Computed values

With TPSS, we obtain for PtAu3 (Pmmm) a cell volume (4 atoms) of 67.51 Å³.